formula; symmetry; functional; result
Sc8C3OSe4; R-3m; r²SCAN; "average Bader charge of Sc 1.71 e; average Bader charge of C -2.25 e; average Bader charge of O -1.53 e; average Bader charge of Se -1.36 e"
NaNpO4; Cmmm; r²SCAN; "average Bader charge of Na 0.90 e; average Bader charge of Np 2.94 e; average Bader charge of O -0.96 e"